First-principles data

SrAu₂Al₂ (P4/nmm); DFT-r2SCAN; volume 21.2 Å³/atom
TaS₂I₂ (P1̄); r²SCAN+rVV10; net moment 0.00 μB/atom
ScOCl (R3̄m); DFT-r2SCAN; electronic permittivity by r2SCAN 3.71
MnRhAl₂ (P4/mmm); DFT-r2SCAN; density 6.50 g/cm³; cohesive energy 4.64 eV/atom; states at Fermi level 0.363 per eV per atom